Compound  Symmetry  Method  Remark  P-wave velocity VP [km s⁻¹]  Shear wave velocity [km s⁻¹]  Debye sound velocity vD [km s⁻¹]  ΘD [K]  κ_min [W/(m·K)]
Au3Ge4InSr2  P-4m2, #115  DFT-r2SCAN  metallic, and in good metals electrons carry most of the heat  3.47  1.63  1.84  195  0.48